Simulation summary

Calculations on Li2USnCl8 (P-1, #2) with r2SCAN+U yield an effective mass of electrons at an angle of 4° to the crystallographic c axis of 14 m_0.
With LDA, we obtain for rock-salt scandium phosphide (Fm-3m, #225) (remark: without LO-TO splitting) a highest-frequency Γ mode without LO–TO splitting of 333 1/cm.
Calculations on the (10-1) NbMn2P12 surface (C2/c, #15) (P-terminated, with 3 P beneath) with r²SCAN yield a magnetic moment within the atomic spheres of the uppermost Nb atoms of 0.08 μ_B.
With r2SCAN+rVV10, we obtain for P4/nmm LaOCl(001) on I41/amd Mo2N(001) (remark: this method missed its lab check) a bulk static dielectric constant of the film material along the film normal of 10.5 and a bulk ε∞ of the film material along the surface normal of 3.95.
Calculations on PaTcIn (C2/m, #12) with r²SCAN yield a product of resistivity and electron mean free path along the least favourable axis of 33.9 ×10⁻¹⁶ Ω m².
Calculations on the α-W(100)/Ti5Si4(001) interface with r2SCAN+rVV10 yield an interfacial work of separation of 5.30 J m⁻², a shortest distance across the interface of 2.46 Å and a work function of W minus that of Ti5Si4 of 0.402 eV.
Calculations on antifluorite sodium selenide (Fm-3m, #225) with r2SCAN-L yield a calculated band gap Eg of 2.53 eV.
With r²SCAN, we obtain for amorphous 52.3SiO2-17.6K2O-13.1Al2O3-17GeO2 (mol%) (remark: a learned potential made the glass) a static dielectric constant of 5.650.
Calculations on MgZrRhCu (F-43m, #216) with GGA-PBEsol yield an electronic density of states near the Fermi level (within about 0.4 eV) of 0.708 states/eV per atom.
Calculations on titanium(III) oxyfluoride (P41212, #92) with r²SCAN yield a volume per atom of 11.5 Å^3/atom.
With r²SCAN, we obtain for Pt(i)^0 in Sr2RhPt3Si4 (P-4m2, #115) (30 atoms per supercell) an electronic density of states near the Fermi level (within about 0.4 eV) of 0.429 states/eV per atom.
Calculations on WFe2Ni (I-4m2, #119) with r²SCAN yield an a-axis lattice constant of 3.702 Å, a c of 7.054 Å, a density ρ of 12.17 g/cm3, an average nearest-neighbour interatomic distance of 2.556 Å and a minimum distance between any two atoms of 2.556 Å.
Calculations on Zr2VPd (P4/mmm, #123) with r²SCAN yield an interband ε2 at 0.5 eV of 79, an interband ε2 at 0.75 eV of 60, an interband ε2 at 1 eV of 46, an interband ε2 at 1.25 eV of 33, an interband ε2 at 1.5 eV of 27 and an interband ε2 at 2 eV of 24.
With r²SCAN, we obtain for Ac2GaAlO6 (Fm-3m, #225) a principal component of the electric field gradient at the gallium site of 0.00 ×10²¹ V/m², a principal component of the electric field gradient at the aluminum site of 0.00 ×10²¹ V/m², a principal component of the electric field gradient at the actinium site of 0.00 ×10²¹ V/m², a principal component of the electric field gradient at the oxygen site of 4.62 ×10²¹ V/m², an asymmetry parameter of the electric field gradient at O of 0.00 and an O NQCC (absolute value) of 2.86 MHz.
With r2SCAN with HSE06 band edges, we obtain for Vac(O) in scheelite calcium tungsten oxide (remark: further charges may be stable) a (2+/+) charge transition level above the VBM of 2.44 eV, a (2+/+) charge transition level below the CBM of 3.25 eV, a (+/0) charge transition level above the VBM of 3.63 eV and a (+/0) charge transition level below the CBM of 2.06 eV.
With HSE06 + SOC, we obtain for electrons in α-Zn2V2O7 (C2/c) a Seebeck coefficient at 300 K and a carrier concentration of 1e+18 cm⁻³ of -698 uV/K, a Seebeck coefficient at 300 K and a carrier concentration of 1e+19 cm⁻³ of -500 uV/K, a Seebeck coefficient at 300 K and a carrier concentration of 1e+20 cm⁻³ of -302 uV/K and a Seebeck coefficient at 300 K and a carrier concentration of 1e+21 cm⁻³ of -110 uV/K.
Calculations on Cl(O) in reidite (zirconium orthosilicate) (I41/a, #88) with r2SCAN with HSE06 band edges (remark: further charges may be stable) yield a zero-phonon energy for hole capture at a centre of charge 0 of 4.96 eV, a reorganization energy for hole capture by the q = 0 defect of 0.76 eV, an avg. phonon energy (h⁺ capture at q = 0) of 81 meV, a lower-bound Huang-Rhys factor for capture of a hole by the defect with charge 0 of 9.4, a ΔEb (classical, nonradiative hole capture, q = 0) of 5.81 eV and an emission maximum assuming radiative hole capture by a center of charge 0 of 4.20 eV.
Calculations on Hg3MgSSe3 (Pm, #6) with SOGGA11 yield a mh* (harmonic average over directions) of 0.270 m_0 and a frequency of the highest optical mode at Γ in the computed cell of 256.5 1/cm.
With PET-OMat-S (machine-learned potential), we obtain for the (100) surface of Ta2VSi2 (P4/mbm) (9.7 Å film) a γ_surf of 2.52 J m⁻².
With GGA-PBEsol, we obtain for BaSrAl4S4Se4 (C222, #21) (pressure: 6 GPa) (remark: without LO-TO splitting) a highest-frequency Γ mode without LO–TO splitting of 504 1/cm.
Calculations on hole carriers in LiSrB3S6 (Cc, #9) with r2SCAN + SOC yield a peak thermoelectric power factor per relaxation time at 300 K of 8.6 ×10¹⁰ W/(m K² s), a peak thermoelectric power factor per relaxation time at 600 K of 9.0 ×10¹⁰ W/(m K² s) and a peak thermoelectric power factor per relaxation time at 900 K of 8.7 ×10¹⁰ W/(m K² s).
With r²SCAN, we obtain for ScTe2 (Immm, #71) a median phonon energy weighted by contribution to the resistivity at 77 K of 9.9 meV.
Calculations on KLiSO4 (F-43m) with GGA-PBEsol yield a Voigt–Reuss–Hill shear modulus of 6.78 GPa, a modulus of elasticity (Hill average) of 19.32 GPa, an elastic stiffness constant C11 of 44.04 GPa, an elastic stiffness constant C12 of 41.75 GPa and an elastic stiffness constant C44 of 17.49 GPa.
With HSE06, we obtain for Sr8Mn3N8 (C2/m, #12) a calculated single-spin-channel band gap of 1.18 eV.
Calculations on Y3Pd7 (C2/m, #12) with r²SCAN yield a per-atom electron population of the occupied Y(4d) states of 2.0, a centroid of the occupied Y 4d PDOS (EF = 0) of -2.90 eV, a per-atom electron population of the occupied Pd(4d) states of 9.3 and a centroid of the occupied Pd 4d PDOS (EF = 0) of -3.01 eV.
Calculations on Hf4FeCu (P4/mmm, #123) with r²SCAN (remark: metallic, and in good metals electrons carry most of the heat) yield a Pugh's ductility index (B/G) of 2.28, a vl of 3.93 km s⁻¹, a speed of sound (transverse waves) of 2.07 km s⁻¹, a Debye-averaged speed of sound of 2.31 km s⁻¹, a Debye temperature of 262 K and a minimum lattice thermal conductivity of 0.65 W/(m·K).
Calculations on SrPdAg (Cmcm, #63) with r²SCAN yield a per-atom electron population of the occupied Pd(4d) states of 9.7, a centroid of the occupied Pd 4d PDOS (EF = 0) of -2.52 eV, a per-atom electron population of the occupied Ag(4d) states of 9.9 and a centroid of the occupied Ag 4d PDOS (EF = 0) of -4.87 eV.
Calculations on antiperovskite lithium oxybromide with r²SCAN yield a formation energy of -1.85 eV atom⁻¹.
With r2SCAN+rVV10, we obtain for NH4CdCl3-type rubidium lead triiodide a Pugh's ductility index (B/G) of 2.19, a vl of 2.26 km s⁻¹, a speed of sound (transverse waves) of 1.20 km s⁻¹, a Debye-averaged speed of sound of 1.34 km s⁻¹, a Debye temperature of 115 K and a minimum lattice thermal conductivity of 0.21 W/(m·K).
Calculations on ZnAlPSe (Pmn21, #31) with r2SCAN+rVV10 yield a net spin moment of 0.00 μB/atom.
With r2SCANh, we obtain for PbTiMoO6 (P3, #143) a net spin moment of 0.00 μB/atom.
With r2SCAN+U, we obtain for AgCu3Mn4O12 (Im-3, #204) a G of 99.0 GPa, an E of 256 GPa, a Poisson coefficient of 0.29, a density ρ of 6.30 g/cm3, an inverse volume compressibility of 208 GPa and an elastic anisotropy (universal index) of 0.00.